Calculated properties

Ge$_{4}$SiSe$_{6}$ in Cc, #9 / r2SCAN+rVV10 / formation energy relative to the convex hull: 131 meV/atom / atomisation energy per atom: 3.57 eV per atom / calculated density: 4.37 g/cm3
La$_{2}$Zn$_{6}$Ge$_{3}$ in P-62m, #189 / r²SCAN (remark: metallic, and in good metals electrons carry most of the heat) / bulk/shear modulus ratio: 1.43 / speed of longitudinal sound waves: 4.76 km s⁻¹ / speed of sound (transverse waves): 2.86 km s⁻¹ / mean sound velocity v$_{m}$: 3.17 km s⁻¹ / Debye temperature (Θ$_{D}$): 352 K / minimum lattice thermal conductivity: 0.81 W m-1 K-1
a-Si$_{0.53}$Al$_{0.47}$O$_{x}$N$_{y}$ (N/(N+O) = 0.39) / r2SCAN+rVV10 (remark: a learned potential made the glass) / amorphous limit of thermal conductivity (Cahill–Pohl) at 300 K: 1.5 W m-1 K-1 / high-temperature amorphous limit of thermal conductivity (Cahill–Pohl): 2.0 W m-1 K-1 / longitudinal sound velocity: 8.45 km s⁻¹ / transverse speed of sound: 4.80 km s⁻¹
Cs3TlW2S8 in P-3m1 / r2SCAN+rVV10 / m$_{n}$* parallel to the (001) plane: 1.2 m_e / electron mass parallel to the c-axis: 2.1 m_e
NpTeCl9 in P-1, 237Np Mössbauer spectrum / r2SCAN+rVV10 / neptunium isomer shift referenced to NpAl$_{2}$: -28 mm/s
Ra$_{2}$AcRuO$_{6}$ in R-3, #148 / r²SCAN / conduction-band density-of-states effective mass: 1.5 m_e / N$_{C}$ (300 K): 4.7e+19 cm⁻³ / CB1–CB2 separation within the CBM spin channel: 0.39 eV / hole eff. mass: 3.6 m_e / hole DOS mass m$_{dh}$: 4.3 m_e / N$_{v}$ at 300 K: 2.2e+20 cm⁻³
K$_{3}$Ce$_{3}$HfS$_{8}$ in R-3m, #166 / r2SCAN+rVV10 / electron effective mass: 0.84 m_e
CaZn$_{2}$Ga$_{2}$N$_{4}$ in Cm, #8 / DD-PBE0+SOC / calculated electronic band gap: 2.17 eV
MoN(11-20) on a MgB$_{9}$N(0001) substrate / r2SCAN+rVV10 (remark: this method failed a lab check: work of separation) / separation work: 3.39 J m-2
TaNiGe2 in P4/mmm / mBEEF / near-Fermi-level density of states (DOS, window half-width ≈ 0.2 eV): 0.871 states/eV per atom / ⟨v$_{F}$⟩: 3.378 10⁵ m/s
CrNCl in Pmmn, #59 / r2SCAN+rVV10 (remark: the magnetic order is undecided) / maximum on-site magnetic moment: 1.97 Bohr magnetons / saturation magnetic polarisation J$_{s}$: 0.50 T / absolute DOS spin polarization at E$_{F}$: 100 % / E(lowest non-FM order) − E(FM): 1 meV per magnetic atom
Y$_{6}$IrO$_{12}$ in R-3, #148 / r²SCAN / band gap pressure coefficient: -2.4 meV/GPa / calculated ∂E$_{g}$/∂(ln V): 0.37 eV / calculated dE_g^dir/d ln V: 0.45 eV / fractional change in magnetic moment per fractional change in volume: 0.08 / bulk modulus (K): 155 GPa